First-principles data

Calculations on WMn2Ni (P4/mmm) with MACE-MPA-0 (machine-learned potential) yield a volume of the conventional unit cell (Z = 1) of 49.17 Å³ and a volume per atom of 12.29 Å³. With PET-OMAD-S (machine-learned potential), we obtain for rock-salt ZrN (Fm-3m) a volume of the conventional unit cell of 94.22 Å³ and a number of formula units Z of 4. With r²SCAN+D3(BJ)-ATM, we obtain for Ta2TiW3 (Cmmm) a volume of the conventional unit cell of 197.0 Å³ and a number of formula units Z of 2. Calculations on Mg3Cu2 (P42/mnm) with r2SCAN yield a volume of the conventional unit cell (Z = 4) of 336.8 Å³ and a volume per atom of 16.84 Å³.